Crystal, Symmetry, Theory, Result
Mo3CP, "Cmcm, orthorhombic", HSE06 hybrid DFT, volume of the unit cell 250.1 Å³; number of formula units Z 4
Ag3Ga2P3, "P1, triclinic", r2SCAN+rVV10, volume of the conventional unit cell (Z = 10) 1529 Å³
Zr2AlO, "P63/mmc, hexagonal", r2SCAN meta-GGA, cell volume 128.0 Å³; number of formula units Z 2
MnCo3, "Cmmm, orthorhombic", r2SCAN meta-GGA, volume of the unit cell (Z = 4) 185.0 Å³
CaFe2O3, "Pmmn, orthorhombic", r2SCAN+U, conventional cell volume (Z = 2) 138.1 Å³
eta2-AlCu, C2/m, PET-OMat-S (machine-learned potential), conventional cell volume 279.5 Å³; number of formula units Z 10
MgGeSi2N4, "I-4, tetragonal", DFT (PBE), conventional cell volume (16 atoms) 186.2 Å³
rutile RuO2, -, r2SCAN meta-GGA, unit cell volume 62.35 Å³; number of formula units Z 2